Simulation summary

[GFN1-xTB (tight binding)] Ga6BAs7 (R3m, No. 160): volume of the conventional unit cell (hexagonal axes) = 942.0 Å³, number of atoms in the cell = 42
[PBE] Ni2CN (P4/mmm, No. 123): volume of the conventional unit cell (Z = 1) = 33.86 Å³
[PBE] CoSeS (P2_13, No. 198): unit cell volume (12 atoms) = 182.6 Å³
[r²SCAN+rVV10] PaTh3C4 (P4/mmm, No. 123): unit cell volume (Z = 1) = 148.0 Å³
[r2SCAN] AuNaTe (P2_1/m, No. 11): volume of the conventional unit cell (Z = 2) = 179.6 Å³
[r²SCAN+rVV10] PtSnS3Te (Pm, No. 6): volume of the unit cell = 139.8 Å³, number of atoms in the cell = 6
[r²SCAN+D3(BJ)] CuSnO2 (P4mm): unit cell volume = 63.43 Å³, number of formula units Z = 1
[PET-MAD-S 1.6 (machine-learned potential)] Zn3MgS4 (R3m, No. 160): cell volume (hexagonal axes) = 487.7 Å³, number of formula units Z = 3
[PET-MAD-S 1.6 (machine-learned potential)] RbAu3S2 (C2/m): volume of the conventional unit cell (Z = 4) = 682.9 Å³
[PBEsol] ordered PbSn2S1.5Se1.5 (P2/m, No. 10): cell volume = 308.6 Å³, number of atoms in the cell = 12, volume per atom = 25.72 Å³
[PBEsol] Si2Ge3C (Imm2, No. 44): unit cell volume (Z = 2) = 213.2 Å³
[r²SCAN+rVV10] Cu3Ge2Sb5 (P3): unit cell volume (Z = 2) = 477.2 Å³